DFT results

Calculations on AlOI [Pca21] with HSE06+D3 yield a calculated lowest direct bandgap of 2.91 eV, a bandgap calculated with spin–orbit coupling (SOC) of 2.69 eV, a density of 4.30 g cm⁻³ and an energy above the convex hull of competing phases of 91 meV per atom.

With HSE06, we obtain for ScCr(BO$_{3}$)$_{2}$ [R-3] a calculated lowest direct bandgap of 4.79 eV.

Calculations on K$_{2}$Cd$_{2}$Si$_{2}$O$_{7}$ [C222$_{1}$] with PBE0 yield a calculated lowest direct bandgap of 5.18 eV, a bandgap calculated with spin–orbit coupling (SOC) of 5.04 eV, a density of 3.88 g cm⁻³ and an energy above the convex hull of competing phases of -2 meV per atom.

With r²SCAN, we obtain for Na$_{2}$Sn(PO$_{4}$)$_{2}$ [P-3] a calculated lowest direct bandgap of 4.84 eV and a bandgap calculated with spin–orbit coupling (SOC) of 4.69 eV.

With HSE06, we obtain for CoSbAs [P2$_{1}$/c] a calculated lowest direct bandgap of 0.68 eV, a bandgap calculated with spin–orbit coupling (SOC) of 0.11 eV and a calculated smallest direct gap including spin–orbit coupling (SOC) of 0.68 eV.

Calculations on LaCrSnO$_{6}$ [P-31c] with r2SCAN+U yield a calculated lowest direct bandgap of 0.64 eV and a bandgap calculated with spin–orbit coupling (SOC) of 0.55 eV.

Calculations on Tl$_{3}$Cu$_{2}$HgF$_{9}$ [P-3m1] with HSE06 yield a calculated lowest direct bandgap of 3.04 eV.

With HSE06, we obtain for Sc$_{3}$Ga$_{5}$O$_{12}$ [Ia-3d] a calculated lowest direct bandgap of 5.45 eV, a bandgap calculated with spin–orbit coupling (SOC) of 5.45 eV, a density of 5.26 g cm⁻³ and an energy above the convex hull of competing phases of 58 meV per atom.